First-principles data

1. MoIrGa (space group I4mm): r2SCAN reflectance (450 nm) 55 %, reflectance (550 nm) 53 %, reflectance (633 nm) 58 %, reflectance (650 nm) 58 %
2. PS3Sc8Se3 (space group R-3m, No. 166): r2SCAN reflectance (450 nm) 20 %, reflectance (550 nm) 44 %, reflectance (633 nm) 53 %, reflectance (650 nm) 54 %
3. PdAuSn2 (space group P-3m1): r2SCAN reflectance (450 nm) 67 %, reflectance (550 nm) 74 %, reflectance (633 nm) 73 %, reflectance (650 nm) 73 %
4. MnRh2V (space group P4/mmm, No. 123): r2SCAN reflectance (450 nm) 66 %, reflectance (550 nm) 62 %, reflectance (633 nm) 60 %, reflectance (650 nm) 61 %
5. La4AuZn3 (space group P4/mmm): r2SCAN reflectance (450 nm) 62 %, reflectance (550 nm) 62 %, reflectance (633 nm) 60 %, reflectance (650 nm) 60 %
6. MgNi4Sc5 (space group P4/mmm, No. 123): r2SCAN reflectance (450 nm) 37 %, reflectance (550 nm) 40 %, reflectance (633 nm) 43 %, reflectance (650 nm) 44 %
7. Ba3In2Si4 (space group C2/m): r2SCAN reflectance (450 nm) 50 %, reflectance (550 nm) 45 %, reflectance (633 nm) 46 %, reflectance (650 nm) 46 %
8. AgAu2Pd6 (space group C2/m, No. 12): r2SCAN reflectance (450 nm) 57 %, reflectance (550 nm) 63 %, reflectance (633 nm) 66 %, reflectance (650 nm) 66 %
9. L12 AgPt3: r2SCAN reflectance (450 nm) 69 %, reflectance (550 nm) 70 %, reflectance (633 nm) 75 %, reflectance (650 nm) 75 %
10. Nb4CrRu3 (space group P4/mmm): r2SCAN reflectance (450 nm) 58 %, reflectance (550 nm) 58 %, reflectance (633 nm) 61 %, reflectance (650 nm) 61 %
11. Ag5La6Mg (space group Immm, No. 71): r2SCAN reflectance (450 nm) 46 %, reflectance (550 nm) 54 %, reflectance (633 nm) 54 %, reflectance (650 nm) 56 %
12. RhSnTh (space group P-62m, No. 189): r2SCAN reflectance (450 nm) 50 %, reflectance (550 nm) 48 %, reflectance (633 nm) 54 %, reflectance (650 nm) 54 %
13. AuPTe2Y4 (space group P2/m, No. 10): r²SCAN+rVV10 reflectance (450 nm) 32 %, reflectance (550 nm) 24 %, reflectance (633 nm) 22 %, reflectance (650 nm) 23 %
14. InRu5Y6 (space group Cmmm, No. 65): r2SCAN reflectance (450 nm) 39 %, reflectance (550 nm) 44 %, reflectance (633 nm) 54 %, reflectance (650 nm) 56 %
15. NiSbY2 (space group Amm2, No. 38): r2SCAN reflectance (450 nm) 39 %, reflectance (550 nm) 49 %, reflectance (633 nm) 48 %, reflectance (650 nm) 48 %
16. ScYZn (space group I4mm, No. 107): r2SCAN reflectance (450 nm) 49 %, reflectance (550 nm) 51 %, reflectance (633 nm) 50 %, reflectance (650 nm) 50 %
17. CRe2Si2Th2 (space group C2/m, No. 12): r2SCAN reflectance (450 nm) 48 %, reflectance (550 nm) 49 %, reflectance (633 nm) 48 %, reflectance (650 nm) 47 %
18. PbSn2As2 (space group R-3m): r²SCAN+rVV10 reflectance (450 nm) 75 %, reflectance (550 nm) 75 %, reflectance (633 nm) 73 %, reflectance (650 nm) 72 %
19. CaGe4LaPd2 (space group Amm2, No. 38): r2SCAN reflectance (450 nm) 44 %, reflectance (550 nm) 45 %, reflectance (633 nm) 49 %, reflectance (650 nm) 50 %
20. NbRuSi (space group Pnma, No. 62): r2SCAN reflectance (450 nm) 51 %, reflectance (550 nm) 55 %, reflectance (633 nm) 56 %, reflectance (650 nm) 57 %
21. AlAu2LaSi (space group P4/nmm, No. 129): r2SCAN reflectance (450 nm) 49 %, reflectance (550 nm) 48 %, reflectance (633 nm) 47 %, reflectance (650 nm) 47 %
22. SrCaGaSi (space group Amm2): r2SCAN reflectance (450 nm) 44 %, reflectance (550 nm) 46 %, reflectance (633 nm) 47 %, reflectance (650 nm) 46 %
23. RhRu5Ta4 (space group C2/m, No. 12): r2SCAN reflectance (450 nm) 58 %, reflectance (550 nm) 57 %, reflectance (633 nm) 56 %, reflectance (650 nm) 56 %
24. CuIn5La (space group P4/mmm, No. 123): r2SCAN reflectance (450 nm) 64 %, reflectance (550 nm) 72 %, reflectance (633 nm) 73 %, reflectance (650 nm) 73 %
25. S7Sc2Y3 (space group C2/m, No. 12): r2SCAN reflectance (450 nm) 23 %, reflectance (550 nm) 19 %, reflectance (633 nm) 15 %, reflectance (650 nm) 14 %
26. AsNb2P (space group Imm2, No. 44): r2SCAN reflectance (450 nm) 46 %, reflectance (550 nm) 49 %, reflectance (633 nm) 51 %, reflectance (650 nm) 51 %
27. MoPd3 (space group I4/mmm): r2SCAN reflectance (450 nm) 73 %, reflectance (550 nm) 64 %, reflectance (633 nm) 62 %, reflectance (650 nm) 62 %
28. Al6CuGa2 (space group Immm, No. 71): r2SCAN reflectance (450 nm) 77 %, reflectance (550 nm) 69 %, reflectance (633 nm) 58 %, reflectance (650 nm) 56 %
29. AgBa2IrN (space group P4/mmm, No. 123): r²SCAN+rVV10 reflectance (450 nm) 44 %, reflectance (550 nm) 46 %, reflectance (633 nm) 47 %, reflectance (650 nm) 48 %
30. Cu2Ga3Sc (space group Immm, No. 71): r2SCAN reflectance (450 nm) 62 %, reflectance (550 nm) 62 %, reflectance (633 nm) 63 %, reflectance (650 nm) 64 %
31. AgCu4Sr (space group F-43m, No. 216): r2SCAN reflectance (450 nm) 58 %, reflectance (550 nm) 58 %, reflectance (633 nm) 58 %, reflectance (650 nm) 61 %
32. Mg3Pt2 (space group Immm, No. 71): r2SCAN reflectance (450 nm) 49 %, reflectance (550 nm) 45 %, reflectance (633 nm) 50 %, reflectance (650 nm) 52 %